DFT results

crystal & symmetry & theory & result \\
\hline
Al$_{3}$Ta$_{3}$N$_{8}$ (aluminum tantalum nitride) & P$\bar{6}$, #174 & DFT-PBE & unit cell volume 199.3 Å³; number of formula units Z 1 \\
CaNi3B2 & P6/mmm & DFT-r2SCAN & unit cell volume (Z = 1) 65.46 Å³; volume per atom 10.91 Å³ \\
BaCaSnCl$_{6}$ (barium calcium tin chloride) & P$\bar{3}$1c, #163 & r²SCAN+rVV10 & unit cell volume (Z = 2) 576.0 Å³ \\
GdYTi$_{3}$N$_{5}$ (gadolinium yttrium titanium nitride) & R3m, #160 & DFT-r2SCAN & unit cell volume (hexagonal axes) 340.2 Å³; number of formula units Z 3 \\
V2O5 & P-1 & HSE06+D3(BJ) & unit cell volume (14 atoms) 179.0 Å³ \\
Sc$_{2}$Se$_{2}$S & Pmmm, #47 & DFT-HSE06 & unit cell volume 236.5 Å³; number of atoms in the cell 10 \\
CuI-V & - & r²SCAN+D3(BJ) & unit cell volume 104.0 Å³; number of formula units Z 2 \\
Ba$_{2}$SrB$_{2}$O$_{6}$ & C2/m, #12 & DFT-r2SCAN & unit cell volume (Z = 2) 323.6 Å³ \\
D022 Ni$_{3}$Mo & I4/mmm, #139 & EAM (force field) & unit cell volume (8 atoms) 94.95 Å³ \\
CaPtH2 & P4/mmm & DFT-PBEsol & unit cell volume 46.92 Å³; number of atoms in the cell 4; volume per atom 11.73 Å³ \\
Zn$_{7}$STe$_{6}$ & R$\bar{3}$m, #166 & DFT-PBEsol & unit cell volume (hexagonal axes) 908.0 Å³; number of atoms in the cell 42 \\
SnHfCaSrO$_{6}$ & F$\bar{4}$3m, #216 & DFT-r2SCAN & unit cell volume (40 atoms) 538.4 Å³ \\
chalcopyrite InCuS$_{2}$ & - & HSEsol & unit cell volume (Z = 4) 332.5 Å³; volume per atom 20.78 Å³ \\
Pt-Au compound Pt$_{4}$Au & R$\bar{3}$m, #166 & PET-OMAD-S (machine-learned potential) & unit cell volume (hexagonal axes, 15 atoms) 230.5 Å³ \\
ordered MoSe$_{1.5}$Te$_{0.5}$ & P3m1, #156 & DFT (LDA) & unit cell volume (6 atoms) 124.0 Å³; volume per atom 20.67 Å³ \\
Ir-Co-Pt-Al compound Ir$_{2}$Co$_{3}$PtAl$_{2}$ & Pmmm, #47 & DFT-PBEsol & unit cell volume (Z = 1) 101.3 Å³ \\
Ta-Al-Sn compound Ta$_{4}$AlSn & I422, #97 & r²SCAN+SOC & unit cell volume (Z = 2) 218.6 Å³; volume per atom 18.22 Å³ \\
L12 Ni$_{3}$Ge & Pm$\bar{3}$m, #221 & DFT-r2SCAN & unit cell volume (4 atoms) 44.09 Å³ \\
ScGe (scandium germanide) & Cmcm, #63 & optB88-vdW & unit cell volume 154.8 Å³; number of formula units Z 4; volume per atom 19.35 Å³ \\
C14 Os$_{2}$Hf & - & DFT-r2SCAN & unit cell volume (12 atoms) 198.1 Å³ \\
GaAlSrS$_{2}$Se$_{2}$ & Ama2, #40 & r²SCAN+D4 & unit cell volume (28 atoms) 701.3 Å³; volume per atom 25.05 Å³ \\
NbV$_{2}$Si$_{6}$ (niobium vanadium silicide) & C222, #21 & DFT-HSE06 & unit cell volume (Z = 2) 236.1 Å³; volume per atom 13.12 Å³ \\
LaSc$_{2}$AlN$_{4}$ (lanthanum scandium aluminum nitride) & P2/m, #10 & PET-OMAD-S (machine-learned potential) & unit cell volume 99.75 Å³; number of formula units Z 1 \\
La2RhIn4Pb2 & I4/mmm & DFT-PBEsol & unit cell volume 470.8 Å³; number of atoms in the cell 18 \\